Computed values

Ba$_{3}$As$_{2}$S$_{8}$ [P$\bar{3}$m1] (-1.5% (0001) biaxial strain) was studied in DFT-LDA, where its calculated minimum direct band gap equals 0.925 eV.
Within HISS, the zinc aluminum oxide ZnAl$_{2}$O$_{4}$ [Cmcm] is found to have a calculated minimum direct band gap of 7.158 eV and a hole effective mass (harmonic mean over directions) of 1.282 m_e.
InGaAlSb3 [Cc] was studied in HISS, where its calculated minimum direct band gap equals 1.500 eV.
K$_{2}$HfCl$_{2}$I$_{4}$ [C2/m] (under uniaxial strain of +1.2% in the [001] direction) was studied in r²SCAN, where its calculated minimum direct band gap equals 2.545 eV.
Within r²SCAN, Ag$_{2}$VPO$_{6}$ [C2/m] (+1% (100) biaxial strain) is found to have a calculated minimum direct band gap of 1.992 eV.
Within DFT-LDA, C$_{2}$H$_{9}$N$_{4}$O$_{4}$As [Cc] is found to have a calculated minimum direct band gap of 4.813 eV.
Within HSE, SiSb$_{4}$Se$_{7}$ [P$\bar{3}$m1] (constrained to the SiBi$_{4}$Se$_{7}$ lattice) (remark: doubtful) is found to have a calculated minimum direct band gap of 0.535 eV.
Within HSEsol, CsZnAs [P63/mmc] is found to have a calculated minimum direct band gap of 1.019 eV.
Within rVV10, the platinum sulfide PtS [P4$_{2}$/mmc] (under uniaxial strain of -1% in the [100] direction) is found to have a calculated minimum direct band gap of 0.188 eV. When unstrained PtS (tetragonal, B17, P42/mmc) is measured, the optical gap is 0.8 eV (polycrystal).
InBPAs [Pmn2$_{1}$] was studied in HSE06@PBE, where its calculated minimum direct band gap equals 0.878 eV.
LiInGeF$_{6}$ [P312] was studied in DFT-LDA, where its calculated minimum direct band gap equals 3.324 eV.
Within GW (G0W0@PBE), ordered MgS$_{0.5}$Se$_{0.25}$Te$_{0.25}$ [P3m1] ((0001) plane strained biaxially by +2%, remaining dimensions unchanged) is found to have a calculated minimum direct band gap of 2.799 eV.
Within HSE12s, ordered GaP$_{0.2}$As$_{0.4}$Sb$_{0.4}$ [Imm2] is found to have a calculated minimum direct band gap of 0.893 eV, a hole effective mass (harmonic mean over directions) of 0.131 m_e, a Voigt–Reuss–Hill shear modulus of 44.30 GPa, a VRH Young's modulus of 109.0 GPa, a Poisson's ratio from the Hill-averaged bulk and shear moduli of 0.231 and a H$_{V}$ (empirical estimate) of 6.689 GPa.
Within HSE, Al$_{3}$PAs$_{2}$ [P3m1] ((0001) plane strained biaxially by +2.4%, remaining dimensions unchanged) is found to have a calculated minimum direct band gap of 2.636 eV.
Within HSE, ordered Sr$_{3}$Si$_{0.5}$Ge$_{0.5}$O [Imm2] (pressurized to 2 GPa) is found to have a calculated minimum direct band gap of 0.550 eV.
The (110) surface of La2AuP2O [C2/m] (11.9 Å film) was studied in HSE, where its calculated minimum direct band gap equals 0.919 eV.
Within DFT-LDA, Hf2Zr2S5Se3 [Pm] (+4.5% shear strain between [100] and [010]) is found to have a calculated minimum direct band gap of 0.395 eV.
the tin cadmium selenide SnCd$_{4}$Se$_{5}$ [I$\bar{4}$] was studied in HSE, where its calculated minimum direct band gap equals 2.126 eV.
Within HSE, the barium arsenide BaAs [P$\bar{6}$m2] is found to have a calculated minimum direct band gap of 1.478 eV.
The (010) facet of magnesium telluride MgTe$_{2}$ [Pnnm] (d$_{slab}$ = 10.6 Å) was studied in HSE, where its calculated minimum direct band gap equals 1.429 eV.
Within r2SCAN+rVV10, CaAt2 [P-3m1] (+3% biaxial strain in the (0001) plane) is found to have a calculated minimum direct band gap of 3.257 eV.
SrCaY4O8 [Amm2] (+1.2% biaxial strain in the (001) plane) was studied in DD-r2SCANH, where its calculated minimum direct band gap equals 5.852 eV.
Sn2PtS4Se2 [C2/m] (-1% biaxial strain in the (100) plane) was studied in vdW-DF-cx, where its calculated minimum direct band gap equals 1.078 eV.
ordered Rb$_{2}$Te$_{0.5}$S$_{0.5}$Se$_{2}$ [Cm] (+1.6% (100) biaxial strain) was studied in DD-RSH-CAM, where its calculated minimum direct band gap equals 2.351 eV.